## RhPt2 (Cmcm)
DFT-r2SCAN results
calculated band gap with spin-orbit coupling: 0.00 eV

## GeO4Ti (I-4, tetragonal)
SCAN0 results
calculated band gap: 7.3 eV

## Ba5OSe4 (I4, tetragonal)
r2SCAN+rVV10 shifted to the HSE06 gap results
refractive index at 589 nm (across c): 2.28
refractive index at 589 nm (along c): 2.29

## Ni5Pt4Rh (P4/mmm, tetragonal)
DFT-r2SCAN results
absorption of a small sphere in water (400 to 700 nm): 13 μm²/μm³
absorption of a small sphere in water (700 to 1350 nm): 3.0 μm²/μm³

## Hf2Zr4Al3N3 (C2/c)
DFT-r2SCAN results
plasma frequency: 3.50 eV
rms Fermi velocity: 4.60 ×10⁵ m/s
resistivity times mean free path: 19.6 ×10⁻¹⁶ Ω m²
lowest plasma frequency: 3.11 eV
highest plasma frequency: 3.69 eV
resistivity times mean free path along best axis: 18.6 ×10⁻¹⁶ Ω m²

## F3GaH3N (Aem2, orthorhombic)
r2SCAN and r2SCAN+rVV10 results
remark: has imaginary modes
electronic permittivity: 2.29
refractive index: 1.51
birefringence: 0.008
reflectance below the gap: 0.042
electronic polarisability: 5.04 Å³ per formula unit
highest polar longitudinal frequency: 3475 cm-1

## Fm-3m KF(100) on P-3m1 SnS2(0001)
r2SCAN+rVV10 with HSE06 band edges results
valence offset (film less substrate): -0.548 eV
conduction offset (film less substrate): 5.57 eV

## CaCu2P2(101) surface (I4/mmm, tetragonal), terminated by P over Cu
DFT-r2SCAN results
outer atoms move out from slab middle (P): -0.05 Å

## Hf3S2Se2Te2 (P3m1, trigonal)
vdW-DF3-opt1 results
energy of formation: -1.3 eV per atom

## HfMn2O8Ta (Cmmm, orthorhombic)
r2SCAN+U results
electrons per atom (filled shells, O 2p): 4.9
band centre from the Fermi level (filled shells, O 2p): -4.00 eV

## Ti3Co2Cu (P4/mmm), +1.5% biaxial strain in the (001) plane
PET-OMat-S (machine-learned potential) results
volume: 14 Å³ per atom

## Al7Zr (Fm-3m, cubic)
HSEsol results
lowest optical phonon at the zone centre (negative if imaginary): 82.45 cm⁻¹

## AgOSeY (P4/nmm, tetragonal)
DFT-r2SCAN results
shear modulus: 38.3 GPa
Young's modulus: 99.7 GPa
Poisson ratio: 0.30
density: 6.62 g/cm³
hydrostatic bulk modulus: 81.8 GPa
universal anisotropy index: 0.70

## CaCrMg2N4 (Pmn21, orthorhombic)
DFT-r2SCAN results
vibrational free energy (50 K): 77 meV/atom
vibrational free energy (100 K): 76 meV/atom
vibrational free energy (200 K): 70 meV/atom
vibrational free energy (298 K): 57 meV/atom
vibrational free energy (600 K): -18 meV/atom
vibrational free energy (1000 K): -171 meV/atom

## S (Cmcm, orthorhombic)
HSEsol results
calculated smallest direct gap: 1.999 eV

## P3RhSi3 (P1, triclinic)
DFT-r2SCAN results
electron density of states mass: 1.4 m_e
effective density of conduction states at 300 K: 4.2e+19 per cm³
distance to the next conduction band: 0.26 eV
hole mass: 0.28 m_e
hole density of states mass: 0.85 m_e
effective density of valence states at 300 K: 2e+19 per cm³

## CeCl6Rb2Tl (P21/c, monoclinic)
r2SCAN+U results
energy above hull: 27 meV/atom
density: 3.45 g/cm³

## Rb2MgGeTe4 (I-42m)
r2SCAN+rVV10 results
electron density of states mass: 0.41 m_e
effective density of conduction states at 300 K: 6.5e+18 per cm³
distance to the next conduction band: 2.53 eV
hole mass: 0.85 m_e
hole density of states mass: 2.9 m_e
effective density of valence states at 300 K: 1.2e+20 per cm³

## ordered In0.75Ga0.25Sb (P4/mmm, tetragonal)
PET-MAD-S 1.6 (machine-learned potential) results
remark: without LO-TO splitting
top optical phonon: 145 cm⁻¹

## Pd5Si2Sr (Immm, orthorhombic)
DFT-r2SCAN results
mean Bader basin volume (Sr): 17.9 Å³
mean Bader basin volume (Pd): 18.9 Å³
mean Bader basin volume (Si): 12.5 Å³

## CaHO4P (P1, triclinic), positive charge carriers (holes)
r2SCAN+SOC results
remark: The holes are so heavy that they may hop rather than move in bands, which the calculation assumes
Seebeck coefficient at 900 K (doping 1e+18 per cm³): 820 μV/K
Seebeck coefficient at 900 K (doping 1e+19 per cm³): 622 μV/K
Seebeck coefficient at 900 K (doping 1e+20 per cm³): 423 μV/K
Seebeck coefficient at 900 K (doping 1e+21 per cm³): 225 μV/K

## AgAuF6 (R-3)
DFT-r2SCAN results
nearest neighbours (Au–F): 1.96 Å
nearest neighbours (Ag–F): 2.22 Å

## HfH2Se (R3m)
DFT-r2SCAN results
energy above hull: 0.0 meV/atom
cohesive energy: 4.26 eV/atom
density: 9.00 g/cm³
formation energy with spin-orbit coupling: -0.867 eV/atom

## HfIn2Pd9 (P4/mmm, tetragonal)
DFT-r2SCAN results
remark: metallic, and in good metals electrons carry most of the heat
bulk over shear modulus: 2.94
longitudinal sound speed: 4.54 km/s
transverse sound speed: 2.20 km/s
mean sound speed: 2.47 km/s
Debye temperature: 292 K
minimum lattice thermal conductivity: 0.78 W/(m K)

## BBaF2GaO3 (P63/m, hexagonal), V(Ba)
r2SCAN with HSE06 band edges results
unpaired electrons (charge -1): 1
unpaired electrons (charge -2): 0.00

## Ca2SnSb2 (Immm)
MACE-MPA-0 (machine-learned potential) results
remark: without LO-TO splitting
top optical phonon: 160 cm⁻¹

## Cu3N (Pm-3m, cubic), Co(Cu), 1 in every 24 substituted
DFT-HSE06 results
calculated widest gap near the Fermi level: 0.785 eV
calculated gap between filled and empty levels: 0.785 eV
net spin moment of the cell: 2 μB
largest spin moment on one atom: 1.882 μB
experiment: undoped Cu3N (Pm-3m): band gap 1.75 eV

## ThCo2Sn2 (P4/nmm), (001) surface, ending in Th over Sn
DFT-r2SCAN results
work function: 2.5 eV

## CuPt2Se4 (Fd-3m, cubic)
DFT-r2SCAN results
absorption of a small sphere in water (400 to 700 nm): 16 μm²/μm³
absorption of a small sphere in water (700 to 1350 nm): 6.4 μm²/μm³

## anticotunnite Mg2Si(001) surface, 4.0 Å slab
DFT-HSE06 results
surface ionization energy: 3.2 eV

## ordered Sn0.5Si0.5HfO4 (Immm, orthorhombic)
DFT-r2SCAN results
mean electron mass: 0.42 electron masses

## ErIS (Pmmn, orthorhombic)
r2SCAN+rVV10 shifted to the HSE06 gap results
refractive index at long wavelengths: 2.18
electronic permittivity: 4.76
refractive index at 589 nm: 2.29
birefringence at long wavelengths: 0.094
birefringence at 589 nm: 0.120
Abbe number: 15